DFT results

formula, symmetry, method, result
orthorhombic InNb12Sn3, Pmmm, r2SCAN, volume of the unit cell (16 atoms) 298.7 Å³
hexagonal AlC2ClTi4, P6_3/mmc, r2SCAN, unit cell volume (16 atoms) 219.2 Å³
tetragonal GeScV2, P4/mmm, r2SCAN, cell volume 545.6 Å³; number of atoms in the cell 32
orthorhombic Ag2CaCl8Sn2, Pnn2, r²SCAN+rVV10, unit cell volume (Z = 2) 698.1 Å³